| compound | space group | theory | remark | alloy formation enthalpy from the Pm3̄m parent compounds Ba₃SnO and Ba₃GeO [meV per atom] |
|---|---|---|---|---|
| SnBa₆GeO₂ | Fm3̄m, #225 | LDA | doubtful: the cell and its end members may not have kept one structure | 2.588 |